When Al16Fe3Y4 (#123) is calculated with r²SCAN, the volume of the unit cell is 409.2 Å³ and the number of formula units Z is 1.
When InBi (P4/nmm) is calculated with DFT-LDA, the unit cell volume is 115.6 Å³ and the number of formula units Z is 2.
We ran MACE-MPA-0 (machine-learned potential) on C4NbSi3 (#156) and found that its conventional cell volume is 92.29 Å³ and its number of formula units Z is 1.
We ran PBE+D3 on CsIO3 (#160) and found that its volume of the unit cell (hexagonal axes) is 310.8 Å³ and its number of formula units Z is 3.
When S7Sc2Y3 (#12) is calculated with r²SCAN, the unit cell volume (Z = 2) is 510.2 Å³.
When Ge2SSe3 (#2) is calculated with r²SCAN+rVV10, the unit cell volume (12 atoms) is 272.2 Å³.
We ran rev-vdW-DF2 on HfMo2S6 (P-31m) and found that its unit cell volume is 167.4 Å³, its number of atoms in the cell is 9 and its volume per atom is 18.60 Å³.
When CaK2O4Si (#82) is calculated with DFT-LDA, the cell volume is 249.0 Å³ and the number of atoms in the cell is 16.
When BaCa5Zn4 (#123) is calculated with r²SCAN, the cell volume V is 293.0 Å³, the number of formula units Z is 1 and the volume per atom is 29.30 Å³.
When GeO4Si (#13) is calculated with GGA-PBE, the unit cell volume (12 atoms) is 104.9 Å³.
We ran PET-OMat-S+D3(BJ) (machine-learned potential) on B7NSb6 (#146) and found that its cell volume V (hexagonal axes, Z = 3) is 654.3 Å³.
When O6PaRhTi (#102) is calculated with r²SCAN, the unit cell volume is 217.4 Å³ and the number of formula units Z is 2.
We ran r²SCAN on BaB2O4 (R-3c) and found that its unit cell volume (hexagonal axes) is 1793 Å³ and its number of atoms in the cell is 126.
When MgS3Se3Zn5 (#156) is calculated with r²SCAN, the cell volume V (Z = 1) is 259.8 Å³.
We ran mBEEF on IrSn2 (#225) and found that its cell volume V is 252.2 Å³ and its number of formula units Z is 4.
When Mg3O5Zn2 (#12) is calculated with SevenNet-l3i5 (machine-learned potential), the volume of the unit cell is 197.3 Å³, the number of formula units Z is 2 and the volume per atom is 9.864 Å³.
We ran r²SCAN on MgPdSi2Sr (#119) and found that its conventional cell volume is 197.8 Å³, its number of atoms in the cell is 10 and its volume per atom is 19.78 Å³.
When AgCaCl4Rb (#11) is calculated with r²SCAN+rVV10, the conventional cell volume is 386.3 Å³ and the number of formula units Z is 2.
When wurtzite TeZn (#186) is calculated with Stillinger-Weber (force field), the unit-cell volume is 113.5 Å³, the number of atoms in the cell is 4 and the volume per atom is 28.39 Å³.
When Al2O6ScY (#164) is calculated with DFT-LDA, the unit cell volume is 106.8 Å³ and the number of atoms in the cell is 10.
We ran r²SCAN on Ge4MgSr4Zn3 (#15) and found that its cell volume V is 1208 Å³, its number of formula units Z is 4 and its volume per atom is 25.16 Å³.
When AuGe4K3 (#59) is calculated with GGA-PBE, the conventional cell volume is 505.1 Å³, the number of atoms in the cell is 16 and the volume per atom is 31.57 Å³.
When NbO15P5 (#5) is calculated with r²SCAN, the cell volume is 582.1 Å³ and the number of atoms in the cell is 42.
We ran r²SCAN on AsC2Th3 (#164) and found that its unit cell volume (6 atoms) is 131.3 Å³ and its volume per atom is 21.88 Å³.